When a (100)-oriented surface of sulvanite-type Cu$_{3}$VTe$_{4}$ is calculated with r2SCAN+rVV10, the surface energy is 0.6 J/m².
When Y3CuSnS7 (P63) is calculated with HSE06, the theoretical band gap is 2.5 eV.
When Ac$_{2}$O$_{3}$ (P$\bar{3}$m1, #164) is calculated with r2SCAN, the rms displacement along one axis at 0 K (Ac) is 0.030 Å and the rms displacement along one axis at 0 K (O) is 0.064 Å.
When a (100)-oriented surface of MgHg$_{2}$Cd$_{2}$Te$_{5}$ (I$\bar{4}$m2, #119) (MgHg$_{2}$Cd$_{2}$Te$_{5}$ termination above MgHg$_{2}$Cd$_{2}$Te$_{5}$) is calculated with r2SCAN+rVV10, the outer atoms move out from slab middle (Mg) is -0.53 Å, the outer atoms move out from slab middle (Hg) is -0.62 Å and the outer atoms move out from slab middle (Cd) is -0.61 Å.
We ran r2SCAN on alpha-PbAlO(BO$_{3}$) and found that its rms displacement at 298 K (B, a) is 0.078 Å, its rms displacement at 298 K (B, b) is 0.065 Å, its rms displacement at 298 K (B, c) is 0.073 Å, its rms displacement at 298 K (O, a) is 0.091 Å, its rms displacement at 298 K (O, b) is 0.066 Å and its rms displacement at 298 K (O, c) is 0.080 Å.
When Ca3BiRu4O14 (R-3m) is calculated with r2SCAN, the field gradient Vzz (Ca) is -7.32 ×10²¹ V/m², the field gradient's asymmetry (Ca) is 0.09, the quadrupole coupling size (Ca) is 7.22 MHz, the highest NQR line (Ca) is 1.55 MHz, the field gradient Vzz (Bi) is -46.4 ×10²¹ V/m² and the field gradient's asymmetry (Bi) is 0.05.
When Ag$_{2}$ZrCl$_{6}$ (R$\bar{3}$, #148) is calculated with M08-SO, the theoretical band gap is 6.9 eV.
We ran r2SCAN on HfMnGa5 (P4/mmm) and found that its electrons per atom (filled shells, Ga 4p) is 2.1 and its band centre from the Fermi level (filled shells, Ga 4p) is -4.00 eV.